compound; symmetry; method; result
NaCrSi2O6; C2/c; HSE06; "unit-cell volume 421.6 Å³; number of atoms in the cell 40"
rhombohedral PbSnS₂; R-3m; PBE; "unit-cell volume (hexagonal axes) 311.1 Å³; number of atoms in the cell 12; volume per atom 25.92 Å³"